First-principles data

[r2SCAN + spin-orbit coupling] C3H10N2O5 (Pna21): valence-band spin-splitting energy = 0.00 meV, spin-splitting energy ΔE (CB) = 0.00 meV
[r2SCAN + spin-orbit coupling] Sr6CaSn(BO3)6 (R-3), holes (remark: The holes are so heavy that they may hop rather than move in bands, which the calculation assumes): Seebeck coefficient (1e+18 cm⁻³ doping, 300 K) = 791 μV/K, Seebeck coefficient (1e+19 cm⁻³ doping, 300 K) = 593 μV/K, Seebeck coefficient (1e+20 cm⁻³ doping, 300 K) = 395 μV/K, Seebeck coefficient (1e+21 cm⁻³ doping, 300 K) = 199 μV/K